DFT results

With PET-MAD-S 1.6 (machine-learned potential), we obtain for intermetallic Hf2Zr2Pt3Au (Pmm2) a ΔE relative to the I4mm configuration of -14.96 meV atom⁻¹.